Computed values

Formula & Symmetry & Method & Result \\
\hline
Ba$_3$NiIr intermetallic & R3m, #160 & r2SCAN+rVV10 & unit-cell volume (hexagonal axes) 580.9 Å³; number of atoms in the cell 15 \\
Nb3Ga & Pm-3m & PET-OMAD-S (machine-learned potential) & unit-cell volume (Z = 1) 67.22 Å³ \\
Zn$_2$PtO$_4$ (zinc platinum oxide) & Cmmm, #65 & GGA-PBEsol & unit-cell volume (14 atoms) 159.9 Å³ \\
Zn$_2$Pb intermetallic & Fd$\bar{3}$m, #227 & PET-OMat-S (machine-learned potential) & unit-cell volume (Z = 8) 509.3 Å³ \\